Computed values

strontium holmium rhenium oxide Sr2HoReO6 [No. 225] by r2SCAN (remark: 4f moments left out) => normalized volume derivative of the magnetic moment, (V/M)(dM/dV) 0.08, hydrostatic bulk modulus 163 GPa
V6GaAl [Amm2] by r2SCAN => normalized volume derivative of the magnetic moment, (V/M)(dM/dV) 6.25, hydrostatic bulk modulus 154 GPa